Simulation summary

1. α-Al2O3 in R-3c, rhombohedral, Ge(Al)-Zn(Al) pair: r2SCAN meta-GGA metastable (0/1-) thermodynamic transition level above the valence band edge 5.71 eV, metastable (1-/2-) thermodynamic transition level above the valence band edge 4.98 eV, metastable (2-/3-) thermodynamic transition level above the valence band edge 7.26 eV
2. HfFe6Ge6 in P6/mmm, hexagonal, transition: Néel: r2SCAN meta-GGA energy of the disordered local moment (DLM) state above the ordered state 241 meV per spin, fraction of the local moment magnitude retained in the spin-disordered state 93 %, pressure change ΔP induced by magnetic disorder -0.1 GPa
3. CaMnGe in P4/nmm, tetragonal: r2SCAN meta-GGA coefficient of thermal expansion (CTE) in the a direction at 300 K 14.6 ppm/K, α_b (300 K) 14.6 ppm/K, axial thermal expansivity α_c at 300 K 13.1 ppm/K
4. InGaSe2I2 in Cm, monoclinic: HSE06+D3(BJ) lowest optical phonon frequency at Γ (imaginary shown as negative) 32.94 cm^-1